First-principles data

In₂SeTe (R3m, No. 160), carriers: holes, per-atom: 0.05; r²SCAN; superconducting temperature with 0.05 holes per atom in r2SCAN: 0.0 K; superconducting temperature by anisotropic theory with 0.05 holes per atom in r2SCAN: 0.0 K; electron-phonon coupling λ with 0.05 holes per atom in r2SCAN: 0.18; logarithmic mean energy of the phonons that couple with 0.05 holes per atom in r2SCAN: 7.9 meV